Computed values

Formula, Symmetry, Theory, Remark, Magnetic moment per formula unit [μB]
IrK2Rb2O4, "C2/m, #12", r2SCAN meta-GGA, -, 0.00
PdCu4, P42/m, r2SCAN meta-GGA, -, 0.00
Co3LuB2, "P6/mmm, #191", HSEsol, -, 0.28
GdNb6PbSn4, R-3m, PBE+U, another spin order may be lower, 7.00
CaCu5-type Ni5Y, -, DFT (PBE), -, 1.42
Ti3C2Bi2, "R-3m, #166", r2SCAN meta-GGA, -, 0.00
NaMnSb, P4/nmm, PBEsol+SOC, -, 0.00
AuCuNi6, "P2/m, #10", PBEsol+SOC, another spin order may be lower, 3.11
GaFe3Ge2, "Cmmm, #65", r2SCAN+rVV10, another spin order may be lower, 5.97
Cu2H3F6, "C2/c, #15", r2SCAN meta-GGA, -, 1.00
Ca2CdZnZr2Ti2O12, P42, r2SCAN meta-GGA, -, 0.00
In4NbTi5, "P4/mmm, #123", r2SCAN meta-GGA, -, 1.32
PdFe5, "P4/mmm, #123", r2SCAN meta-GGA, -, 14.2
Ru6Dy2Ca3NaSi6, "P4mm, #99", r2SCAN meta-GGA, 4f moments left out, 0.00
GaTlCr4, "P4/nmm, #129", mBEEF, another spin order may be lower, 4.59
Cu2PtTi, "Pmmn, #59", r2SCAN meta-GGA, -, 0.00
Ni3P2, "C2/m, #12", r2SCAN meta-GGA, -, 0.00
MnNbSb, "F-43m, #216", r2SCAN meta-GGA, -, 1.00
RbY(SeO3)Cl2, P-1, r2SCAN meta-GGA, -, 0.00
PtW7Ta24, "Fm-3m, #225", r2SCAN meta-GGA, -, 0.00
elpasolite ScNaRb2F6, -, r2SCAN meta-GGA, -, 0.00
SrN2, I4/mmm, r2SCAN meta-GGA, -, 0.00
V2CH, Pbcn, r2SCAN meta-GGA, -, 0.00
fluorite EuF2, -, BLYP, -, 7.00